First-principles data

tetragonal Sr-Sn compound Sr5Sn3 (space group I4/mcm) | PBEsol | cell volume (Z = 4) 1166 Å³
trigonal hafnium zirconium chromium nitride (HfZr3Cr2N6) (space group P-3m1) | PBEsol | conventional cell volume 131.9 Å³ | number of formula units Z 1 | volume per atom 10.99 Å³
Ag2HgSnTeSe3 (space group P1) | r2SCAN | conventional cell volume (8 atoms) 236.8 Å³
Ni6CoSb (space group P-6m2) | HSE06 | unit cell volume (8 atoms) 96.00 Å³